Computed values

Task: estimate the r²SCAN+rVV10 result for orthorhombic LiPRb2Se4 in Fddd.
Answer: energy above hull (E_hull) 32 meV per atom, E_coh per atom 3.18 eV atom⁻¹ and density 3.57 g cm⁻³

Q: What does r2SCAN meta-GGA give for rhombohedral Al4C3 (under uniaxial strain of -4.5% in the [1-100] direction)?
A: The ⟨ε⊥⟩ is 1.029 %.

Task: estimate the GGA-PBEsol result for monoclinic Cd2HgMg2SeTe4 in Cm ((010)-plane biaxial strain: -1%).
Answer: elastic strain energy 1.281 meV per atom and half-trace of the in-plane stress tensor (compression negative) -0.628 GPa

Q: What does G0W0 with the Wannier-Mott model (from r²SCAN) give for trigonal O8SSc2Se2Zr4 in P-3m1 (remark: estimated for the indirect exciton, with the direct one at 2.65 eV, and with the binding by the Wannier-Mott model)?
A: The theoretical Eg^opt (G0W0+BSE) is 2.44 eV.

Q: What does r2SCAN meta-GGA give for tetragonal CuIn3La12 in P4/mmm?
A: The g(EF) is 1.16 per eV per atom.

Task: estimate the r2SCAN meta-GGA result for Cs2AgYF6 in Fm-3m.
Answer: energy above hull (E_hull) 3 meV per atom, E_coh per atom 4.58 eV atom⁻¹ and density 4.88 g cm⁻³

Q: What does r²SCAN shifted to the HSE06 gap give for rhombohedral LiPuS2 in R-3m?
A: The ordinary-ray index of refraction at a wavelength of 589 nm is 3.23 and the c-axis refractive index at 589 nm is 2.51.

Task: estimate the r²SCAN+rVV10 result for P4mm PbTiO3(210) on Fm-3m GeTe(100).
Answer: ideal work of separation (W_sep) 0.85 J/m^2, d_min (film–substrate) 1.86 Å and interfacial dipole shift -0.92 eV

Task: estimate the r²SCAN+U result for triclinic FeO5PaTl in P-1.
Answer: average spin moment per Fe atom including induced moments 4.2 μB

Task: estimate the r²SCAN+rVV10 result for SnO2–HfO2 glass (74 mol% SnO2, 26 mol% HfO2) (remark: a learned potential made the glass).
Answer: optical dielectric constant 4.29 and static dielectric constant ε0 16.3

Q: What does r2SCAN meta-GGA give for the orthorhombic La3Ni(001) surface in Pnma (Ni termination above La)?
A: The electron work function is 2.9 eV.

Task: estimate the mBEEF result for tetragonal Hf6Ta in I4/mmm.
Answer: theoretical energy band gap 0.0 eV

Q: What does r²SCAN+U give for Ba8V7O22 in C2/m (at 600 K)?
A: The phonon frequency below which 50% of the heat is carried for a grain size of 100 nm is 57 cm^-1 and the phonon frequency below which 90% of the heat is carried for a grain size of 100 nm is 370 cm^-1.

Q: What does PET-OMAD-S (machine-learned potential) give for rhombohedral BaP2Zr in R-3m?
A: The volume is 24 Å³ per atom.

Task: estimate the r²SCAN+rVV10 result for Fr2NaTbBr6 in Fm-3m.
Answer: volume 36 Å³ per atom

Q: What does r²SCAN with hybrid band edges give for an a-Si0.6Zn0.4O1.6/ML WSe2 gate stack (remark: a learned potential made the glass; this method failed its lab check)?
A: The VBO (WSe2 relative to Si0.6Zn0.4O1.6) is 4.145 eV.

Task: estimate the r2SCAN meta-GGA result for trigonal BaO6Sb2 in P-31m (300 K).
Answer: median vg (heat carriers, highest-κ direction) 2.2 km/s and median lifetime of the phonons responsible for heat conduction along the easiest heat-flow direction 11 ps

Task: estimate the TPSS result for rhombohedral Al8As3PSb4 in R3m (remark: doubtful: it includes the strain energy of another functional's geometry).
Answer: formation energy per atom -0.3 eV atom⁻¹

Q: What does optB88-vdW give for the orthorhombic Al2B2Fe3(110) surface in Cmmm (thickness t = 8.5 Å)?
A: The magnetization M is 0.5 Bohr magnetons per atom.

Q: What does r2SCAN meta-GGA give for Sr2Si5N8 in Pmn21?
A: The elastic constant C44 is 112 GPa, the elastic constant C55 is 106 GPa and the elastic constant C66 is 60.2 GPa.

Task: estimate the HSE06 hybrid DFT result for tetragonal GaKTe2 in I-42d.
Answer: theoretical energy band gap 2.1 eV

Task: estimate the PET-OMat-S (machine-learned potential) result for tetragonal NbPd4 in I4/m.
Answer: lowest zone-centre optic mode frequency (negative when imaginary) 127.0 cm^-1

Q: What does r2SCAN meta-GGA give for orthorhombic HfPt2Zr in Amm2?
A: The Vzz at the Zr nucleus is 1.19 ×10²¹ V/m² and the Zr-site field-gradient asymmetry parameter is 0.95.

Q: What does r²SCAN+U give for rhombohedral O8PuRb4Y3 in R-3m?
A: The volume is 17 Å³ per atom.

Q: What does r2SCAN meta-GGA give for a neutral Zn-on-Cd antisite in CdZn3Se4 in Pmm2 (32-atom cell)?
A: The average outward breathing displacement of the defect's nearest neighbours is -0.153 Å and the maximum atomic displacement in the host lattice is 0.161 Å.

Q: What does PET-OMat-S (machine-learned potential) give for rhombohedral Al4MnPd2 in R-3m?
A: The polycrystalline shear modulus in the Voigt-Reuss-Hill approximation is 53.69 GPa, the aggregate Young's modulus Y (VRH) is 140.2 GPa, the elastic constant C11 is 197.6 GPa, the elastic constant C12 is 88.86 GPa, the elastic constant C13 is 74.41 GPa and the elastic constant C33 is 214.2 GPa.

Q: What does r²SCAN with HSE06 band edges give for a substitutional manganese impurity at the scandium site in cubic O3Sc2 (Wyckoff 24d, x = 0.29, y = 0, z = 0.25)?
A: The transition level ε(−/2−) measured from the VBM is 5.69 eV and the transition level ε(−/2−) measured down from the CBM is 0.01 eV.

Q: What does r²SCAN+rVV10 give for orthorhombic BrScTe in Pmmn?
A: The formation energy per atom is -1.6 eV atom⁻¹.

Q: What does HSE06 hybrid DFT give for a tin interstitial in rhombohedral NaO12P3Sn2 in R-3c?
A: The transition level ε(4+/2+) measured from the VBM is 0.51 eV, the transition level ε(4+/2+) measured down from the CBM is 4.85 eV, the transition level ε(0/2−) measured from the VBM is 4.53 eV and the transition level ε(0/2−) measured down from the CBM is 0.83 eV.

Q: What does HSE06 hybrid DFT give for cubic AcAs in Fm-3m?
A: The volume is 33 Å³ per atom.

Task: estimate the r2SCAN meta-GGA result for orthorhombic Ga2GeO5 in Pnnm (600 K).
Answer: frequency ω at which the normalized cumulative κL reaches 50% 74 cm^-1 and frequency ω at which the normalized cumulative κL reaches 90% 346 cm^-1

Task: estimate the HSE06 hybrid DFT result for rhombohedral CN4Ta5 in R-3m (at a pressure of 1.5 GPa).
Answer: theoretical energy band gap 0.0 eV